DFT results

## YSc3N [Pm-3m]
PET-MAD-S 1.6 (machine-learned potential) results
unit cell volume (Z = 1): 99.26 Å³
volume per atom: 19.85 Å³